Calculated properties

We ran r²SCAN on AgCu2TaS4 in P-42m (at 600 K) and found that its κph ∥ a is 1.6 W m-1 K-1, its κL,b is 1.6 W m-1 K-1 and its c-axis lattice thermal conductivity is 1.2 W m-1 K-1.

We ran r²SCAN on trigonal Ba₃TiSn₂O₉ (barium titanium tin oxide) in No. 164 (evaluated at temperature T = 600 K) and found that its κ_lat is 3.5 W m-1 K-1, its monoisotopic lattice thermal conductivity is 3.5 W m-1 K-1, its polycrystalline lattice thermal conductivity (100 nm grain size) is 2.8 W m-1 K-1, its phonon thermal diffusivity is 1.2 mm²/s, its isochoric volumetric heat capacity is 2.87 MJ/(m³ K) and its Cv-weighted anharmonic phonon linewidth as % of frequency is 5.3.

When MgSc2SnO6 in R3 (at 600 K) is calculated with r²SCAN, the κph ∥ a is 5.2 W m-1 K-1, the κL,b is 5.2 W m-1 K-1 and the c-axis lattice thermal conductivity is 5.0 W m-1 K-1.

We ran r2SCAN+U on double perovskite Ca₂CrSbO₆ (evaluated at temperature T = 300 K) and found that its κph ∥ a is 8.0 W m-1 K-1, its κL,b is 7.6 W m-1 K-1 and its c-axis lattice thermal conductivity is 8.2 W m-1 K-1.

We ran r²SCAN on tetragonal CdIn₂GeN₄ in No. 121 (evaluated at temperature T = 600 K) and found that its κ_lat is 16 W m-1 K-1, its monoisotopic lattice thermal conductivity is 16 W m-1 K-1, its polycrystalline lattice thermal conductivity (100 nm grain size) is 7.8 W m-1 K-1, its phonon thermal diffusivity is 5.9 mm²/s, its isochoric volumetric heat capacity is 2.67 MJ/(m³ K) and its Cv-weighted anharmonic phonon linewidth as % of frequency is 1.3.

When MgCdZn2Te4 in I-42m (at 300 K) is calculated with r2SCAN+rVV10, the κ_lat is 6.2 W m-1 K-1, the monoisotopic lattice thermal conductivity is 6.4 W m-1 K-1, the polycrystalline lattice thermal conductivity (100 nm grain size) is 2.8 W m-1 K-1, the phonon thermal diffusivity is 4.9 mm²/s, the isochoric volumetric heat capacity is 1.28 MJ/(m³ K) and the Cv-weighted anharmonic phonon linewidth as % of frequency is 1.2.

When tetragonal CaAl₂Te₄ (calcium aluminum telluride) in No. 125 (evaluated at temperature T = 300 K) is calculated with r2SCAN+rVV10, the κ_lat is 1.8 W m-1 K-1, the monoisotopic lattice thermal conductivity is 1.9 W m-1 K-1, the polycrystalline lattice thermal conductivity (100 nm grain size) is 1.4 W m-1 K-1, the phonon thermal diffusivity is 1.5 mm²/s, the isochoric volumetric heat capacity is 1.25 MJ/(m³ K) and the Cv-weighted anharmonic phonon linewidth as % of frequency is 2.3.

We ran r²SCAN on Cu3In3O8 in P21/c (at 300 K) and found that its κ_lat is 8.0 W m-1 K-1, its monoisotopic lattice thermal conductivity is 8.0 W m-1 K-1, its polycrystalline lattice thermal conductivity (100 nm grain size) is 4.6 W m-1 K-1, its phonon thermal diffusivity is 3.0 mm²/s, its isochoric volumetric heat capacity is 2.69 MJ/(m³ K) and its Cv-weighted anharmonic phonon linewidth as % of frequency is 2.0.

When orthorhombic CdZnTeSe in No. 24 (evaluated at temperature T = 300 K) is calculated with r2SCAN+rVV10, the κ_lat is 4.2 W m-1 K-1, the monoisotopic lattice thermal conductivity is 4.3 W m-1 K-1, the polycrystalline lattice thermal conductivity (100 nm grain size) is 2.2 W m-1 K-1, the phonon thermal diffusivity is 3.0 mm²/s, the isochoric volumetric heat capacity is 1.42 MJ/(m³ K) and the Cv-weighted anharmonic phonon linewidth as % of frequency is 1.8.

We ran r2SCAN+rVV10 on triclinic As₂Te₂S in No. 2 (evaluated at temperature T = 600 K) and found that its κph ∥ a is 0.49 W m-1 K-1, its κL,b is 0.60 W m-1 K-1 and its c-axis lattice thermal conductivity is 0.41 W m-1 K-1.

We ran r²SCAN on orthorhombic CuScSnS₄ (copper scandium tin sulfide) in No. 74 (evaluated at temperature T = 600 K) and found that its κ_lat is 2.3 W m-1 K-1, its monoisotopic lattice thermal conductivity is 2.3 W m-1 K-1, its polycrystalline lattice thermal conductivity (100 nm grain size) is 1.5 W m-1 K-1, its phonon thermal diffusivity is 1.1 mm²/s, its isochoric volumetric heat capacity is 1.98 MJ/(m³ K) and its Cv-weighted anharmonic phonon linewidth as % of frequency is 6.5.

When rhombohedral LiMoO₂ (lithium molybdenum oxide) in No. 166 (evaluated at temperature T = 300 K) is calculated with r2SCAN+U, the κph ∥ a is 8.0 W m-1 K-1, the κL,b is 8.0 W m-1 K-1 and the c-axis lattice thermal conductivity is 4.3 W m-1 K-1.

When triclinic Cs₂Hg₃Ge₂S₈ in No. 2 (evaluated at temperature T = 300 K) is calculated with r2SCAN+rVV10, the κ_lat is 0.44 W m-1 K-1, the monoisotopic lattice thermal conductivity is 0.44 W m-1 K-1, the polycrystalline lattice thermal conductivity (100 nm grain size) is 0.38 W m-1 K-1, the phonon thermal diffusivity is 0.32 mm²/s, the isochoric volumetric heat capacity is 1.37 MJ/(m³ K) and the Cv-weighted anharmonic phonon linewidth as % of frequency is 5.4.

When rock-salt calcium polonide (evaluated at temperature T = 300 K) is calculated with r2SCAN+rVV10, the κ_lat is 10 W m-1 K-1, the monoisotopic lattice thermal conductivity is 10 W m-1 K-1, the polycrystalline lattice thermal conductivity (100 nm grain size) is 5.4 W m-1 K-1, the phonon thermal diffusivity is 8.5 mm²/s, the isochoric volumetric heat capacity is 1.17 MJ/(m³ K) and the Cv-weighted anharmonic phonon linewidth as % of frequency is 1.7.

When Ba2PbO3 in P-1 (at 300 K) is calculated with r²SCAN, the κph ∥ a is 1.7 W m-1 K-1, the κL,b is 2.1 W m-1 K-1 and the c-axis lattice thermal conductivity is 1.9 W m-1 K-1.

We ran r²SCAN on monoclinic gallium niobate in No. 12 (evaluated at temperature T = 300 K) and found that its κph ∥ a is 7.7 W m-1 K-1, its κL,b is 11 W m-1 K-1 and its c-axis lattice thermal conductivity is 8.7 W m-1 K-1.